Formula & Space group & Functional & Result \\
\hline
MgBeZn4S6 & #8 & PET-OMat-S (machine-learned potential) & cell volume 470.6 Å³; number of formula units Z 2; volume per atom 19.61 Å³ \\
trirutile Cr2WO6 & - & r²SCAN+U & cell volume 187.2 Å³; number of atoms in the cell 18 \\
V2CTe & #194 & MS-PBEl & cell volume (Z = 2) 110.0 Å³ \\
BeCo23O24 & #1 & r²SCAN+U & cell volume 559.7 Å³; number of atoms in the cell 48 \\
Cd5Sn3 & #123 & rev-vdW-DF2 & cell volume (Z = 1) 203.3 Å³ \\
TiRh2Be & #123 & r2SCAN & cell volume (4 atoms) 50.88 Å³ \\
MgLi2SiO4 & #164 & PBE & cell volume (Z = 1) 88.91 Å³ \\
Rb2AuInBr6 & Fm-3m & PBE & cell volume 1371 Å³; number of formula units Z 4; volume per atom 34.27 Å³ \\
CoNi2Ga & #123 & SevenNet-l3i5 (machine-learned potential) & cell volume (4 atoms) 45.88 Å³ \\
Sb2ScAlO6 & #25 & LDA & cell volume (Z = 1) 122.3 Å³ \\
Pb2HgZnSe4 & Pm & r2SCAN & cell volume 254.4 Å³; number of atoms in the cell 8; volume per atom 31.80 Å³ \\
beta-RuTa & - & PBEsol & cell volume 30.97 Å³; number of atoms in the cell 2 \\
rhombohedral S & R-3 & rVV10 & cell volume (hexagonal axes) 415.9 Å³; number of atoms in the cell 18 \\
Li2V(PO4)F2 & #1 & r²SCAN+U & cell volume (20 atoms) 193.8 Å³ \\
Cs2MgCl4 & I4/mmm & r2SCAN & cell volume 441.8 Å³; number of atoms in the cell 14; volume per atom 31.56 Å³ \\
NbN & Fm-3m & LDA & cell volume 82.76 Å³; number of atoms in the cell 8; volume per atom 10.34 Å³ \\
Cu & Fm-3m & GFN1-xTB (tight binding) & cell volume 55.91 Å³; number of atoms in the cell 4 \\
VNbN2 & #156 & PBEsol & cell volume (4 atoms) 46.43 Å³; volume per atom 11.61 Å³ \\
IrRh3In4 & Im-3m & PBEsol & cell volume 260.8 Å³; number of atoms in the cell 16; volume per atom 16.30 Å³ \\
CuHgS2 & #122 & r2SCAN & cell volume 339.0 Å³; number of atoms in the cell 16 \\
YbPt & #194 & PBE & cell volume (4 atoms) 95.40 Å³ \\
NaSn2Sb2 & #166 & r²SCAN+rVV10 & cell volume (hexagonal axes, 15 atoms) 453.2 Å³ \\
TaZr3Mo3Al & #146 & vdW-DF2 & cell volume (hexagonal axes, Z = 3) 469.3 Å³ \\
Ta2Zn4N & #156 & r2SCAN & cell volume (Z = 8) 786.2 Å³ \\
HfTaW2Si4C8 & #8 & PET-MAD-S 1.6 (machine-learned potential) & cell volume (32 atoms) 385.6 Å³ \\
Ti5NbN6 & C2/m & PBEsol & cell volume 228.4 Å³; number of atoms in the cell 24 \\
MgZnO2 & Pmn21 & LDA & cell volume 93.07 Å³; number of formula units Z 2 \\
RbNa2VO4 & #121 & HSE06 & cell volume 255.3 Å³; number of formula units Z 2; volume per atom 15.96 Å³ \\
HfMoB2 & #38 & r2SCAN & cell volume 91.20 Å³; number of formula units Z 2 \\
CdSnCl6 & #148 & B1WC & cell volume (hexagonal axes, 24 atoms) 584.6 Å³ \\
Ag2HgZnBr4 & #121 & r2SCAN & cell volume 488.6 Å³; number of formula units Z 2 \\
ZnMnTi2O6 & R3 & r²SCAN+U & cell volume (hexagonal axes, 30 atoms) 318.9 Å³ \\